{"formula": "NbIr", "sg": "Cmmm", "xc": "HSE06", "unit-cell volume [Å³]": 125.7, "number of atoms in the cell": 8, "volume per atom [Å³]": 15.71}
{"formula": "BaAu6Zn", "sg": "R-3m", "xc": "r²SCAN", "cell volume V (hexagonal axes) [Å³]": 539.5, "number of atoms in the cell": 24}
{"formula": "Ru2ZrGa", "sg": "Fm-3m", "xc": "r²SCAN", "unit cell volume [Å³]": 245.3, "number of formula units Z": 4}
{"formula": "V3OI7", "sg": "P3m1", "xc": "r2SCAN+U+rVV10", "unit-cell volume [Å³]": 340.2, "number of formula units Z": 1}